Ti₃Sb (space group Pm-3m, no. 221) by PBEsol+DMFT => Sommerfeld constant 18.060 mJ/(mol K²)
Y₃Co₂Al₇ (space group R-3m, no. 166) by r2SCAN => energy above hull (E_hull) 54 meV atom⁻¹, energy of cohesion 4.41 eV atom⁻¹, total DOS at the Fermi energy 0.58 per eV per atom, γ_bare 16.3 mJ/(mol K²), D_calc 4.39 g/cc